{"compound": "FePd15O16", "space_group": "Fmmm", "method": "r²SCAN+U", "volume per atom [Å³ per atom]": 12}
{"compound": "Ta2V4InSn", "space_group": "P4/mmm", "method": "r2SCAN meta-GGA", "volume per atom [Å³ per atom]": 17}